r2SCAN run on LiRhH3 in Pm-3m finished: real part ε1 of the complex permittivity for 633 nm light = -4.4, dielectric loss factor ε″ at 633 nm wavelength = 4.8
r2SCAN run on tetragonal SnPd₁₅Y₄ in P4/mmm, #123 finished: real part ε1 of the complex permittivity for 633 nm light = 8.2, dielectric loss factor ε″ at 633 nm wavelength = 20